Computed values

[r2SCAN+rVV10 with HSE06 band edges] orthorhombic C13H11ClCuN3 in #36, O-on-Cl substitution (remark: further charges may be stable): zero-phonon energy for hole capture at a centre of charge -1 = 2.03 eV, relaxation energy for hole capture in charge state -1 = 0.38 eV, average phonon energy for hole capture in charge state -1 = 83 meV, classical energy barrier for hole capture by multiphonon emission at charge -1 = 1.78 eV, luminescence band maximum for radiative capture of a hole by the defect with charge -1 = 1.65 eV, emission FWHM at 300 K for hole capture in charge state -1 = 0.44 eV
[r2SCAN with HSE06 band edges] monoclinic BaMoO3(SeO3) in #14, Cl-on-O substitution, on the 4e position, fractional coordinates 0.49, 0.15, 0.33 (remark: further charges may be stable): zero-phonon energy for hole capture at a centre of charge -1 = 2.95 eV, relaxation energy for hole capture in charge state -1 = 0.82 eV, average phonon energy for hole capture in charge state -1 = 61 meV, Huang–Rhys factor (lower bound) for hole capture in the -1 charge state = 13.4, luminescence band maximum for radiative capture of a hole by the defect with charge -1 = 2.13 eV